Calculated properties

Formula & Space group & System & Method & Result \\
\hline
Y$_{4}$C$_{3}$ & No. 220 & n-type carriers & HSE06+SOC & Seebeck coefficient S at T = 300 K and doping concentration 1e+18 cm⁻³ -452 μV K⁻¹; Seebeck coefficient S at T = 300 K and doping concentration 1e+19 cm⁻³ -258 μV K⁻¹; Seebeck coefficient S at T = 300 K and doping concentration 1e+20 cm⁻³ -99 μV K⁻¹; Seebeck coefficient S at T = 300 K and doping concentration 1e+21 cm⁻³ -30 μV K⁻¹ \\
Sc$_{5}$Mg$_{2}$Ni$_{2}$Pd & No. 127 & - & r2SCAN & average volume per atom 19.7 Å³/atom \\
Sm3Ga5O12 & Ia-3d & - & r2SCAN & Sm root mean square displacement (1D RMSD) at 298 K 0.062 Å; Ga root mean square displacement (1D RMSD) at 298 K 0.062 Å; O root mean square displacement (1D RMSD) at 298 K 0.071 Å \\
Ti2CoCu & P4/mmm & - & r2SCAN & number of electrons in occupied 3d states per Ti atom 3.0; centre of gravity of the occupied Ti 3d states with respect to the Fermi energy -2.04 eV; number of electrons in occupied 3d states per Co atom 7.7; centre of gravity of the occupied Co 3d states with respect to the Fermi energy -2.78 eV; number of electrons in occupied 3d states per Cu atom 9.6; centre of gravity of the occupied Cu 3d states with respect to the Fermi energy -3.54 eV \\